DFT results

formula & space group & method & remark & result \\
\hline
NiCuS$_6$ & Pnn2 & r2SCAN+rVV10 & - & volume of the conventional unit cell (Z = 2) 270.2 Å³; volume per atom 16.89 Å³ \\
Ca$_8$(OH)$_{14}$Te·H$_2$O & Cm & r2SCAN+rVV10 & - & volume of the conventional unit cell 972.8 Å³; number of atoms in the cell 80 \\
Al$_2$Ga$_3$N$_4$Sb & R3m & OFR2 & - & volume of the conventional unit cell (hexagonal axes, Z = 3) 419.4 Å³; volume per atom 13.98 Å³ \\
Ca3ScCu4 & P4/mmm & r²SCAN & - & unit cell volume 166.0 Å³; number of atoms in the cell 8 \\
RuTi$_7$ & I4/mmm & r²SCAN & - & unit cell volume 262.6 Å³; number of formula units Z 2; volume per atom 16.41 Å³ \\
TaNbCSi & R3m & GGA-PBE & - & unit cell volume (hexagonal axes, Z = 3) 170.7 Å³; volume per atom 14.23 Å³ \\
GeSnC$_2$ & R3m & GGA-PBEsol & - & conventional cell volume (hexagonal axes) 174.2 Å³; number of formula units Z 3; volume per atom 14.52 Å³ \\
ZrCoGa2Al3 & Cmmm & r²SCAN & - & volume of the conventional unit cell 443.0 Å³; number of formula units Z 4 \\
SrBaGe$_4$Sb$_4$ & P2/m & rVV10 & - & unit cell volume 309.0 Å³; number of formula units Z 1; volume per atom 30.90 Å³ \\
BiTeI & P$\bar{3}$m1 & rev-vdW-DF2 & - & conventional cell volume (Z = 2) 229.6 Å³; volume per atom 38.26 Å³ \\
CSi$_5$ & P3m1 & GGA-PBEsol & - & cell volume V 198.0 Å³; number of atoms in the cell 12; volume per atom 16.50 Å³ \\
In4Se3S2 & C2/m & r2SCAN+D3(BJ) & - & unit-cell volume (18 atoms) 437.0 Å³ \\
TaTi2Mo5 & I4/mmm & HISS & - & unit-cell volume (16 atoms) 250.6 Å³ \\
orthorhombic MgSiN$_2$ & - & SevenNet-l3i5 (machine-learned potential) & - & unit cell volume (Z = 4) 173.7 Å³; volume per atom 10.85 Å³ \\
Cu$_3$Co & Pmmn & EAM (force field) & not the ground state & volume of the unit cell 94.05 Å³; number of atoms in the cell 8 \\
NbTa$_5$C$_4$ & P4/m & GGA-PBEsol & - & conventional cell volume 118.3 Å³; number of formula units Z 1 \\
GeBi$_2$Se$_2$Te$_2$ & R3m & DFT-LDA & - & cell volume (hexagonal axes, Z = 3) 594.0 Å³; volume per atom 28.29 Å³ \\
K4CaUSi4O14 & P-4n2 & r²SCAN & - & unit cell volume 735.8 Å³; number of atoms in the cell 48 \\
BiSrO$_2$Cl & Cmcm & r2SCAN+rVV10 & - & volume of the unit cell (Z = 4) 392.0 Å³ \\
Pt$_2$OsMo$_3$ & Pmma & GGA-PBEsol & - & cell volume V 177.2 Å³; number of atoms in the cell 12 \\
Ni$_5$CoO$_8$ & F$\bar{4}$3m & CHGNet 0.3.0 (machine-learned potential) & - & cell volume V (56 atoms) 570.6 Å³; volume per atom 10.19 Å³ \\
ZnCdSi$_2$P$_4$ & I$\bar{4}$ & SCAN+rVV10 & - & unit-cell volume 316.6 Å³; number of atoms in the cell 16 \\
SnPbBa$_2$O$_6$ & C2/m & GGA-PBEsol & - & unit cell volume 296.7 Å³; number of formula units Z 2 \\
Cs$_2$Cl & R$\bar{3}$m & vdW-DF-cx & - & volume of the unit cell (hexagonal axes, 18 atoms) 1114 Å³ \\
AlSi$_3$N$_5$ & P2$_1$/m & r²SCAN & - & unit cell volume 769.0 Å³; number of atoms in the cell 72 \\
CoFe$_4$ & I4/mmm & r²SCAN & - & cell volume V 114.8 Å³; number of atoms in the cell 10 \\
In4SbP3 & I-42m & r2SCAN+rVV10 & - & unit-cell volume (16 atoms) 440.6 Å³ \\
Cd$_3$MgS$_3$Se & Fmmm & MACE-MPA-0 (machine-learned potential) & - & unit-cell volume 1339 Å³; number of atoms in the cell 64 \\
Ti2ZnGa & P4/mmm & HSE & - & unit cell volume 61.79 Å³; number of formula units Z 1 \\
Zn$_8$Se$_5$STe$_2$ & F222 & r²SCAN & - & unit cell volume 1287 Å³; number of formula units Z 4 \\
Si$_6$SnGe$_5$ & P31m & GGA-PBE & - & cell volume V 276.2 Å³; number of atoms in the cell 12 \\
Sn$_2$OF$_5$ & C2 & r²SCAN & - & unit-cell volume 256.3 Å³; number of formula units Z 2 \\